Computed values

## Ag<sub>3</sub>In<sub>2</sub>Ge [P6/mmm, #191]
DFT (LDA) results
volume of the unit cell: 124.7 Å³
number of atoms in the cell: 6

## RhCo [P3m1, #156]
SevenNet-l3i5 (machine-learned potential) results
volume of the conventional unit cell: 201.6 Å³
number of formula units Z: 8
volume per atom: 12.60 Å³

## cuprite-type Ag<sub>2</sub>O
DFT (PBEsol) results
volume of the conventional unit cell (Z = 2): 104.5 Å³
volume per atom: 17.42 Å³

## Ca<sub>2</sub>HfZrO<sub>6</sub> [P4/mmm, #123]
MACE-MPA-0 (machine-learned potential) results
unit-cell volume: 141.1 Å³
number of atoms in the cell: 10

## PbSrPBr [R3m, #160]
hybrid DFT (HSE06) results
volume of the conventional unit cell (hexagonal axes): 385.8 Å³
number of atoms in the cell: 12

## trigonal Co1 Fe1 Te2 [P-3m1]
DFT (LDA) results
unit cell volume (4 atoms): 66.76 Å³
volume per atom: 16.69 Å³

## BaB<sub>2</sub>SiO<sub>6</sub> [R-3, #148]
TM results
unit cell volume (hexagonal axes): 330.0 Å³
number of atoms in the cell: 30

## alpha-Dy<sub>2</sub>S<sub>3</sub>
DFT (r2SCAN) results
cell volume (20 atoms): 429.6 Å³
volume per atom: 21.48 Å³